crystal	symmetry	system	functional	result
Hf3TiBi2P2	P3m1	Sb substituting for Bi (next to 6 Hf), 1 in 8	r2SCAN meta-GGA	substitution energy E_sub -0.75 eV
Cs₂SeBr₄Cl₂	#139	-	r²SCAN+rVV10	vib. free energy (50 K) 18 meV per atom; vib. free energy (100 K) 10 meV per atom; vib. free energy (200 K) -22 meV per atom; vib. free energy (298 K) -64 meV per atom; vib. free energy (600 K) -240 meV per atom; vib. free energy (1000 K) -532 meV per atom
HfPdCuZn	#216	-	r2SCAN meta-GGA	λ_dip (reflectance) 500 nm; dip reflectivity R_dip 26 %
BaZr0.5Si0.5(PO4)2	C2/m	random alloy	r2SCAN meta-GGA	⟨d_NN(Zr–O)⟩ 2.07 Å; ⟨d_NN(Si–O)⟩ 1.78 Å